HfTi2Ni4As4 in Pm by r2SCAN + spin-orbit coupling (remark: The undoped crystal's own electrons and holes change the coefficient by 10 μV/K or more up to 10²⁰ per cm³ at 300 K, up to 10²¹ at 600 K and up to 10²¹ at 900 K, and the second set's often at heavier doping and lower temperature too. Those values, of which some even have their sign reversed, hang on the overlap, and on giving electrons and holes the same relaxation time. r2SCAN can close a real gap. HSE06 gives these bands no gap) -> Seebeck coefficient S of the undoped material at room temperature -4 μV/K, Seebeck coefficient S of the undoped material at 600 K -2 μV/K, Seebeck coefficient S of the undoped material at 900 K -1 μV/K